Computed values

Task: estimate the hybrid DFT (HSE06) result for zirconium incorporated on the scandium sublattice (Zr_Sc) in bixbyite Sc2O3.
Answer: metastable (+1/0) defect level above the top of the valence band 5.24 eV, metastable (+1/0) defect level below the bottom of the conduction band 0.46 eV, metastable (0/-1) defect level above the top of the valence band 5.19 eV and metastable (0/-1) defect level below the bottom of the conduction band 0.51 eV

Q: What does DFT (r2SCAN) give for AgCsAl2O4 in P-6m2, hexagonal?
A: The ΔE_f is -2.03 eV/atom.